## cubic As4GeS8 in F-43m, No. 216
PET-OMat-S (machine-learned potential) results
mean atomic volume: 23.4 Å³/atom

## Ni0.75Pd2.25B in Pnma, No. 62, random alloy
r²SCAN results
mean atomic volume: 11.9 Å³/atom

## monoclinic InGa5Te3Se3 in Cm, No. 8, at 0.5 GPa
rev-vdW-DF2 results
mean atomic volume: 28.0 Å³/atom

## monoclinic CaLaY2Te4 in P2/m, No. 10
rev-vdW-DF2 results
mean atomic volume: 31.0 Å³/atom